Calculated properties

ordered CdSe0.5S0.5 (P3m1), selenium monovacancy (V_Se); r²SCAN+rVV10 with HSE06 band edges (remark: further charges may be stable); E_ZPL (hole capture, initial charge +1): 1.23 eV; classical energy barrier for hole capture by multiphonon emission at charge +1: 0.00 eV
Al2Sr3As4 (C2/c), arsenic monovacancy (V_As), 8f site, fractional coordinates 0.16, 0.08, 0.57; r²SCAN+rVV10 with HSE06 band edges (remark: further charges may be stable); E_ZPL (hole capture, initial charge 0): 1.08 eV; reorganization energy for hole capture by the q = 0 defect: 0.34 eV; mean energy of the phonons coupled to hole capture by a centre of charge 0: 25 meV; S (Huang–Rhys, lower bound) for h⁺ capture at q = 0: 14.0; classical energy barrier for hole capture by multiphonon emission at charge 0: 0.39 eV; peak emission energy Eem for hole capture at charge 0 (if radiative): 0.73 eV
Bi3LuO6 (R-3), bismuth antisite on the lutetium site (Bi_Lu), on the 3a site, fractional coordinates 0, 0, 0; r²SCAN with HSE06 band edges (remark: further charges may be stable); ZPL energy for electron capture by the +2 charge state: 2.02 eV; E_rel (e⁻ capture at q = +2): 1.06 eV; average phonon energy for electron capture in charge state +2: 60 meV; S (Huang–Rhys, lower bound) for e⁻ capture at q = +2: 17.8
Cd2HgTe3 (Cmc2_1), tellurium self-interstitial (Te_i); r²SCAN+rVV10 with HSE06 band edges; ZPL energy for electron capture by the +1 charge state: 0.79 eV; E_rel (e⁻ capture at q = +1): 0.30 eV; vertical emission energy for radiative electron capture by the +1 state: 0.49 eV; emission linewidth at 300 K for electron capture by the +1 charge state: 0.29 eV
TaGaSrO5 (C2/c), silicon at the gallium position (Si_Ga); r²SCAN with HSE06 band edges (remark: further charges may be stable); E_ZPL (hole capture, initial charge 0): 4.79 eV; reorganization energy for hole capture by the q = 0 defect: 0.82 eV; mean energy of the phonons coupled to hole capture by a centre of charge 0: 90 meV; S (Huang–Rhys, lower bound) for h⁺ capture at q = 0: 9.1; classical energy barrier for hole capture by multiphonon emission at charge 0: 4.79 eV; peak emission energy Eem for hole capture at charge 0 (if radiative): 3.97 eV
spinel Sc2ZnO4, scandium monovacancy (V_Sc); r²SCAN with HSE06 band edges; ZPL energy for electron capture by the -2 charge state: 2.93 eV; E_rel (e⁻ capture at q = -2): 1.10 eV; average phonon energy for electron capture in charge state -2: 54 meV; S (Huang–Rhys, lower bound) for e⁻ capture at q = -2: 20.2; classical nonradiative multiphonon (NMP) barrier for electron capture in charge state -2: 0.76 eV; vertical emission energy for radiative electron capture by the -2 state: 1.83 eV
rhombohedral DyOF, oxygen monovacancy (V_O); r²SCAN with HSE06 band edges (remark: further charges may be stable); E_ZPL (hole capture, initial charge +1): 4.22 eV; mean energy of the phonons coupled to hole capture by a centre of charge +1: 38 meV; peak emission energy Eem for hole capture at charge +1 (if radiative): 2.57 eV
AlSiSe3 (P-31m), arsenic at the selenium position (As_Se); r²SCAN+rVV10 with HSE06 band edges; ZPL energy for electron capture by the 0 charge state: 1.51 eV; E_rel (e⁻ capture at q = 0): 0.54 eV; average phonon energy for electron capture in charge state 0: 33 meV; S (Huang–Rhys, lower bound) for e⁻ capture at q = 0: 16.3; classical nonradiative multiphonon (NMP) barrier for electron capture in charge state 0: 0.43 eV; vertical emission energy for radiative electron capture by the 0 state: 0.96 eV
Sr2DyNbO6 (P21/c), Zr on Dy's site; r²SCAN with HSE06 band edges (remark: further charges may be stable); E_ZPL (hole capture, initial charge 0): 4.34 eV; reorganization energy for hole capture by the q = 0 defect: 0.74 eV; mean energy of the phonons coupled to hole capture by a centre of charge 0: 81 meV; S (Huang–Rhys, lower bound) for h⁺ capture at q = 0: 9.1; classical energy barrier for hole capture by multiphonon emission at charge 0: 4.39 eV; peak emission energy Eem for hole capture at charge 0 (if radiative): 3.60 eV
monoclinic ZrO2, phosphorus at the oxygen position (P_O), Wyckoff 4e, x = 0.43, y = 0.17, z = 0.66; r²SCAN with HSE06 band edges (remark: further charges may be stable); E_ZPL (hole capture, initial charge -1): 3.17 eV; reorganization energy for hole capture by the q = -1 defect: 0.91 eV; mean energy of the phonons coupled to hole capture by a centre of charge -1: 57 meV; S (Huang–Rhys, lower bound) for h⁺ capture at q = -1: 16.0; classical energy barrier for hole capture by multiphonon emission at charge -1: 1.40 eV; peak emission energy Eem for hole capture at charge -1 (if radiative): 2.26 eV
C32H22F10N2O6 (P-1), hydrogen monovacancy (V_H), crystallographic site 2i, (x, y, z) = (0.26, 0.74, 0.36); r²SCAN+rVV10 with HSE06 band edges (remark: further charges may be stable); ZPL energy for electron capture by the +1 charge state: 3.14 eV; E_rel (e⁻ capture at q = +1): 0.22 eV; average phonon energy for electron capture in charge state +1: 108 meV; vertical emission energy for radiative electron capture by the +1 state: 2.92 eV; emission linewidth at 300 K for electron capture by the +1 charge state: 0.37 eV
Hf2Ba3O7 (I4/mmm), dysprosium at the barium position (Dy_Ba), Wyckoff 4e, x = 0, y = 0, z = 0.19; r²SCAN with HSE06 band edges (remark: further charges may be stable); E_ZPL (hole capture, initial charge 0): 4.84 eV; reorganization energy for hole capture by the q = 0 defect: 1.31 eV; mean energy of the phonons coupled to hole capture by a centre of charge 0: 39 meV; classical energy barrier for hole capture by multiphonon emission at charge 0: 2.37 eV; peak emission energy Eem for hole capture at charge 0 (if radiative): 3.53 eV; spectral width of the emission at T = 300 K (h⁺ capture, initial q = 0): 0.67 eV
ScInO3 (R-3), interstitial O; r²SCAN with HSE06 band edges; E_ZPL (hole capture, initial charge -2): 2.88 eV; reorganization energy for hole capture by the q = -2 defect: 1.03 eV; peak emission energy Eem for hole capture at charge -2 (if radiative): 1.85 eV; spectral width of the emission at T = 300 K (h⁺ capture, initial q = -2): 0.63 eV
Zn2Li3SbO6 (C2/m), tungsten at the antimony position (W_Sb); r²SCAN with HSE06 band edges; E_ZPL (hole capture, initial charge 0): 3.50 eV; reorganization energy for hole capture by the q = 0 defect: 1.13 eV; mean energy of the phonons coupled to hole capture by a centre of charge 0: 74 meV; S (Huang–Rhys, lower bound) for h⁺ capture at q = 0: 15.4; peak emission energy Eem for hole capture at charge 0 (if radiative): 2.37 eV
SiAs4Se8 (F-43m), selenium self-interstitial (Se_i); r²SCAN+rVV10 with HSE06 band edges; E_ZPL (hole capture, initial charge +1): 0.65 eV; reorganization energy for hole capture by the q = +1 defect: 0.37 eV; mean energy of the phonons coupled to hole capture by a centre of charge +1: 15 meV; S (Huang–Rhys, lower bound) for h⁺ capture at q = +1: 24.2; classical energy barrier for hole capture by multiphonon emission at charge +1: 0.05 eV
ordered Hg0.5Cd0.5S (Pmn2_1), sulfur self-interstitial (S_i); r²SCAN+rVV10 with HSE06 band edges (remark: further charges may be stable); ZPL energy for electron capture by the +1 charge state: 0.69 eV; E_rel (e⁻ capture at q = +1): 0.46 eV; average phonon energy for electron capture in charge state +1: 31 meV; classical nonradiative multiphonon (NMP) barrier for electron capture in charge state +1: 0.03 eV